First-principles data

Crystal, Symmetry, Case, Functional, Static refractive index in the independent-particle approximation, IPA birefringence Δn(0) in the static limit
Cs2OsWO8, I-42m, "gap: HSE06, wavelength: 589, thickness: 500", "r2SCAN with independent particles and HSE06's gap, at long wavelengths", 1.89, 0.039
Ba₂CdAs₂, "Cmc2₁, #36", "gap: HSE06, wavelength: 589, thickness: 500", "r2SCAN+rVV10 with independent particles and HSE06's gap, at long wavelengths", 3.06, 0.017
KZn₂PS, "I4mm, #107", "gap: G0W0, wavelength: 589, thickness: 500", "r2SCAN with independent particles and G0W0's gap, at long wavelengths", 2.36, 0.133